First-principles data

VMoPt₁₄ (space group Imm2) | PET-OMat-S (machine-learned potential) | unit cell volume 496.6 Å³ | number of formula units Z 2 | volume per atom 15.52 Å³
La₂Zr₃Zn₂ (space group R3m) | HSE06 | unit cell volume (hexagonal axes, 21 atoms) 526.5 Å³